First-principles data

formula; theory; E_b [meV/Å^2]; interlayer separation [Å]; interfacial dipole step ΔV [eV]
WS2/Mo0.5W0.5S2 bilayer; r2SCAN+rVV10; 17.9; 3.40; -0.0217